r²SCAN predicts that AsCuILa (P-3m1) has a net magnetic moment of 0.00 μB per formula unit. GGA-PBE predicts that Cs$_{3}$Mn$_{6}$Te$_{8}$ (C2) has a total magnetic moment per formula unit of 9.00 μB. r2SCAN+rVV10 gives CI$_{5}$Y$_{4}$ (C2/m) a net magnetic moment of 0.00 μB per formula unit. r²SCAN predicts that GdIr$_{5}$ (P6/mmm) (remark: the magnetic order is undecided) has a total spin moment of 6.89 μB/formula unit. r2SCAN+U gives CoCsO$_{8}$S$_{2}$ (P-1) a total magnetic moment of 0.00 μB/formula unit. r2SCAN+U+rVV10 predicts that Co$_{2}$O$_{6}$Te (P-31m) has a magnetic moment per formula unit of 0.00 μB. r²SCAN predicts that FO$_{6}$Pb$_{2}$V$_{2}$ (P1) has a net magnetic moment of 0.00 μB/formula unit. r²SCAN predicts that CuGeSc (P-62m) has a total spin moment of 0.00 μB/formula unit.